DFT results

Na5Mo2O8(OH)·H2O (P2_1/m) was studied in DFT-HSE06, where its total spin moment equals 0.00 μB/formula unit.